| Formula | Symmetry | System | Theory | Remark | Result |
|---|---|---|---|---|---|
| BaAgAuSnSe4 | C2 | - | r2SCAN+rVV10 | without LO-TO splitting | highest zone-center phonon 238 cm-1 |
| V₃N₂ | No. 167 | - | r2SCAN meta-GGA | - | electrons per atom (filled shells, V 3d) 3.7; band centre from the Fermi level (filled shells, V 3d) -2.86 eV; electrons per atom (filled shells, N 2p) 4.1; band centre from the Fermi level (filled shells, N 2p) -6.36 eV |
| Pd₄Ag₅ | No. 139 | - | r2SCAN meta-GGA | - | bulk modulus 136 GPa |
| La₄BiTe₃ | No. 65 | - | HSE12s | - | density of states within about 0.2 eV of the Fermi level 0.471 states/eV per atom |
| AgPS3 | C2/m | - | r2SCAN meta-GGA | - | electron effective mass 1.40 m_e |
| Mn2SnSe4 | Pnma | - | r2SCAN+rVV10 | - | vibrational free energy (50 K) 24 meV/atom; vibrational free energy (100 K) 19 meV/atom; vibrational free energy (200 K) -6 meV/atom; vibrational free energy (298 K) -41 meV/atom; vibrational free energy (600 K) -194 meV/atom; vibrational free energy (1000 K) -456 meV/atom |
| amorphous Si₃N₄ | - | substitutional sulfur impurity at the silicon site | HSE06 hybrid DFT | this method missed its lab check in oxides; a learned potential made the glass; only 3 of 6 sites gave a value | standard deviation over sites of the vertical level above valence band (charge +2 to +1) 0.15 eV |
| Al₂Ti₃O₉ | No. 15 | - | a fit to the RPA's screening (on r2SCAN's bands) | - | inverse range of the screening 1.43 Å⁻¹ |
| Sn₅S₂SeTe₂ | No. 166 | +1.6% biaxial strain in the (0001) plane, other dimensions held | r2SCAN meta-GGA | - | energy relative to the unstrained cell 4.917 meV/atom; mean in-plane stress, positive in tension 1.750 GPa |
| TaCo3Al2 | P4/mmm | - | TM | - | calculated band gap 0.0 eV |
| NaNb₆O₁₅F | No. 38 | - | r2SCAN meta-GGA | - | energy above hull 54 meV/atom; cohesive energy 6.47 eV/atom; density 4.70 g/cm³ |
| Al₂SeS₂ | No. 12 | - | r2SCAN+rVV10 | - | mean on site force constant (Al) 172 N/m; mean on site force constant (Se) 128 N/m; mean on site force constant (S) 160 N/m |
| copper(I) dicyanamide | No. 63 | substitutional lithium impurity at the copper site, in equilibrium with the phases into which the crystal would decompose | r2SCAN+rVV10 with HSE06 band edges | Its formation energy is below zero at every Fermi level, so either the crystal takes up this defect in bulk, or a competing phase that would limit it isn't listed | formation energy with Fermi level in mid gap -0.23 eV |
| Ni₁₅Zn₄As | No. 123 | - | r2SCAN meta-GGA | the magnetic order is undecided | largest atomic moment 0.55 μB; magnetisation 0.32 T; size of the spin polarisation at Fermi level 53 %; lead of parallel spins over the best other order 0.0 meV per magnetic atom |
| Ca2ScTaO6 | P21/c | - | r2SCAN meta-GGA | - | highest phonon frequency 812 cm-1; mean phonon frequency 340 cm-1; Debye temperature of the mean phonon frequency 652 K; widest phonon gap 146 cm-1; zero point energy 63.2 meV/atom; isochoric specific heat at 298 K 0.487 J/(g K) |
| MgCo₄O₈ | No. 12 | - | r2SCAN+U | - | Neel temperature 62 K; mean field temperature 112 K; Curie Weiss temperature -54 K; magnon bandwidth 68 meV; fastest magnon speed 22 km/s; slowest magnon speed 4.1 km/s |
| ZrSnS₃ | No. 62 | sulfur vacancy, site 4c at 0.27 0.25 0.22 | r2SCAN+rVV10 with HSE06 band edges | further charges may be stable | transition level above valence band (+2/+1) 0.84 eV; transition level below conduction band (+2/+1) 0.69 eV; transition level above valence band (+1/0) 1.01 eV; transition level below conduction band (+1/0) 0.51 eV |
| K₂Co(SO₄)₂·6H₂O Tutton's salt | - | - | r2SCAN+U | - | nearest neighbours (H–O) 0.98 Å; nearest neighbours (S–O) 1.47 Å; nearest neighbours (Co–O) 2.03 Å; nearest neighbours (K–O) 2.72 Å |
| NaSr₂Si₂PN₆ | No. 14 | - | r2SCAN meta-GGA | - | volume 13 Å³/atom |
| CuGaAlO4 | P4122 | - | r2SCAN meta-GGA | - | rms displacement along one axis at 0 K (Cu) 0.039 Å; rms displacement along one axis at 0 K (Ga) 0.035 Å; rms displacement along one axis at 0 K (Al) 0.043 Å; rms displacement along one axis at 0 K (O) 0.051 Å |
| beta-As2Te3 | R-3m | sheet, 1 layer | PBEsol+D3 | - | surface ionization energy 4.7 eV |
| HfCoSi | No. 129 | - | r2SCAN meta-GGA | - | reflectance (450 nm) 38 %; reflectance (550 nm) 52 %; reflectance (633 nm) 62 %; reflectance (650 nm) 64 % |
| MgGa₂SiN₄ | No. 121 | nitrogen vacancy | DD-RSH-CAM | - | transition level above valence band (+3/+2) 1.13 eV; transition level below conduction band (+3/+2) 3.70 eV; transition level above valence band (+2/+1) 1.27 eV; transition level below conduction band (+2/+1) 3.56 eV; transition level above valence band (+1/0) 3.90 eV; transition level below conduction band (+1/0) 0.92 eV |
| TlHgInCl₄ | No. 12 | - | r2SCAN+rVV10 | - | mean Bader basin volume (Tl) 31.6 Å³; mean Bader basin volume (Hg) 41.2 Å³; mean Bader basin volume (In) 17.5 Å³; mean Bader basin volume (Cl) 34.8 Å³ |